{"formula": "cubic SnBaO3", "sg": "Pm-3m", "xc": "GGA-PBEsol", "unit cell volume [Å³]": 70.10, "number of atoms in the cell": 5, "volume per atom [Å³]": 14.02}
{"formula": "SnCr3N", "sg": "P-4m2", "xc": "r2SCAN meta-GGA", "volume of the unit cell (Z = 1) [Å³]": 69.30, "volume per atom [Å³]": 13.86}
{"formula": "AlAs", "xc": "PET-OMat-S (machine-learned potential)", "unit cell volume [Å³]": 188.5, "number of formula units Z": 4, "volume per atom [Å³]": 23.56}
{"formula": "Ru5Sc6", "sg": "Immm", "xc": "r2SCAN meta-GGA", "cell volume (22 atoms) [Å³]": 389.2}
{"formula": "TaAlB4", "sg": "P6/mmm", "xc": "r2SCAN meta-GGA", "cell volume (Z = 1) [Å³]": 52.86, "volume per atom [Å³]": 8.810}
{"formula": "Cu2AuS2", "sg": "I4/mmm", "xc": "PET-OMat-S (machine-learned potential)", "volume of the unit cell [Å³]": 176.5, "number of atoms in the cell": 10}
{"formula": "TlSn2As2", "sg": "R-3m", "xc": "r²SCAN+rVV10", "unit-cell volume (hexagonal axes, Z = 3) [Å³]": 399.1}
{"formula": "SnAl2Ga3La3O14", "sg": "P321", "xc": "r2SCAN meta-GGA", "unit cell volume (23 atoms) [Å³]": 302.4}
{"formula": "Al2GaP3", "sg": "P31m", "xc": "r2SCAN meta-GGA", "cell volume V [Å³]": 245.7, "number of formula units Z": 2}
{"formula": "6H-ZnBa3Sb2O9", "xc": "PBE+D3", "unit cell volume (30 atoms) [Å³]": 435.0}
{"formula": "Ti2CoH2", "sg": "I4/mmm", "xc": "GGA-PBEsol", "unit cell volume (10 atoms) [Å³]": 92.53}
{"formula": "Ni3Co2Fe5", "sg": "P4/mmm", "xc": "EAM (force field)", "cell volume V (10 atoms) [Å³]": 113.6}
{"formula": "Al3GaN4", "sg": "P-43m", "xc": "PET-MAD-S 1.6 (machine-learned potential)", "cell volume [Å³]": 85.40, "number of formula units Z": 1}
{"formula": "TaSi2P4", "sg": "P63/mmc", "xc": "r²SCAN+D4", "unit cell volume [Å³]": 269.4, "number of formula units Z": 2}
{"formula": "Al3BP4", "sg": "Cm", "xc": "GFN1-xTB (tight binding)", "cell volume V (Z = 2) [Å³]": 304.4, "volume per atom [Å³]": 19.02}
{"formula": "Al2GaSe3", "sg": "P-31m", "xc": "r²SCAN+rVV10", "unit cell volume (12 atoms) [Å³]": 299.4, "volume per atom [Å³]": 24.95}
{"formula": "AlGa3P2As2", "sg": "Fmm2", "xc": "GGA-PBE", "unit-cell volume [Å³]": 1422, "number of formula units Z": 8}
{"formula": "Pt2Mg4YSr", "sg": "Amm2", "xc": "MACE-MPA-0 (machine-learned potential)", "conventional cell volume [Å³]": 372.4, "number of atoms in the cell": 16}
{"formula": "GaInTe2", "sg": "I4/mcm", "xc": "PET-MAD-S 1.6 (machine-learned potential)", "volume of the unit cell [Å³]": 493.3, "number of atoms in the cell": 16, "volume per atom [Å³]": 30.83}
{"formula": "Cu2CdSnO4", "sg": "C2/m", "xc": "MACE-MPA-0+D3(BJ) (machine-learned potential)", "unit cell volume (Z = 2) [Å³]": 229.2}
{"formula": "Cd6SeSTe4", "sg": "P3", "xc": "r2SCAN meta-GGA", "cell volume V [Å³]": 388.6, "number of atoms in the cell": 12}
{"formula": "Pd2Ca2Sb", "sg": "Fdd2", "xc": "r2SCAN meta-GGA", "unit-cell volume [Å³]": 922.8, "number of atoms in the cell": 40}
{"formula": "Bi2Sr4O", "sg": "I4mm", "xc": "r²SCAN+rVV10", "volume of the unit cell [Å³]": 437.2, "number of atoms in the cell": 14}
{"formula": "CoCuB2O5", "sg": "P21/c", "xc": "r²SCAN+U", "unit cell volume (36 atoms) [Å³]": 356.8, "volume per atom [Å³]": 9.910}
{"formula": "Nb2ZrC3", "sg": "P-3m1", "xc": "PET-MAD-S 1.6 (machine-learned potential)", "volume of the unit cell [Å³]": 70.80, "number of atoms in the cell": 6}
{"formula": "KCu2BiCl6", "sg": "R-3", "xc": "PET-OMAD-S (machine-learned potential)", "conventional cell volume (hexagonal axes) [Å³]": 845.7, "number of formula units Z": 3, "volume per atom [Å³]": 28.19}
{"formula": "MnPdPt2O6", "sg": "Cccm", "xc": "r²SCAN+U", "cell volume V (Z = 4) [Å³]": 454.4}
{"formula": "Fe3Ir8", "sg": "C2/m", "xc": "GGA-PBEsol", "unit-cell volume [Å³]": 292.5, "number of formula units Z": 2, "volume per atom [Å³]": 13.29}
{"formula": "Ba2InBiO6", "sg": "Fm-3m", "xc": "r2SCAN meta-GGA", "unit cell volume (Z = 4) [Å³]": 609.0, "volume per atom [Å³]": 15.23}
{"formula": "AlBiGeO5", "sg": "Pbam", "xc": "r2SCAN meta-GGA", "volume of the conventional unit cell (Z = 4) [Å³]": 359.0}
{"formula": "V3Sc2O8", "sg": "C2/m", "xc": "r2SCAN meta-GGA", "unit cell volume [Å³]": 281.8, "number of formula units Z": 2}
{"formula": "Zr3Zn4Al5", "sg": "Pmmm", "xc": "r2SCAN meta-GGA", "unit cell volume [Å³]": 199.8, "number of atoms in the cell": 12, "volume per atom [Å³]": 16.65}